Calculated properties

Crystal; Symmetry; System; Theory; Remark; Result; experimental value
Ag(100)/NdS2(100); -; -; r2SCAN+rVV10; this method failed a lab check: work of separation; work of separation 0.960 J/m²; -
TaRh2Pt6; P4_2/mnm; -; r²SCAN; -; "field gradient Vzz (Ta) -1.58 ×10²¹ V/m²; quadrupole coupling size (Ta) 121 MHz; highest NQR line (Ta) 25.8 MHz"; -
AgAsSe2; R-3m; on the r2SCAN structure; HSE06; -; calculated least direct gap 1.23 eV; AgAsSe2 (rocksalt (B1), Fm-3m): band gap 0.9 eV
high-pressure clinoenstatite (MgSiO3); C2/c; -; PBEsol; -; median energy of the optical transitions 12.20 eV; -
ScZrN2; P4/mmm; (110) surface, 6.8 Å film; r²SCAN; -; work function 2.05 eV; -
ZrAl6; Fm-3m; -; PET-MAD-S 1.6 (machine-learned potential); -; "longitudinal speed of sound in a polycrystal 6.795 km/s; transverse speed of sound in a polycrystal 4.003 km/s; elastic Debye temperature 498.4 K"; -
Sr2NiRuZn6; R-3m; -; r²SCAN; -; volume 20.2 Å³/atom; -
Ca2Pd6InB; C2/m; -; r²SCAN; -; "interband ε2 (0.5 eV) 35; interband ε2 (0.75 eV) 30; interband ε2 (1 eV) 26; interband ε2 (1.25 eV) 23; interband ε2 (1.5 eV) 17; interband ε2 (2 eV) 22"; -